Q: What does DD-PBE0 give for Lu substituting for Ti in anatase TiO2 in I41/amd (1 in 10)?
A: The theoretical maximum bandgap in the neighbourhood of the Fermi energy is 3.238 eV and the theoretical electronic gap between occupied and empty levels is 0.000 eV.
As measured, undoped TiO2 (anatase, I41/amd) has a band gap of 3.29 eV.

Task: estimate the r²SCAN result for Ga₂Ni₂Y in #129.
Answer: d ln μ/d ln V of the magnetic moment μ 2.44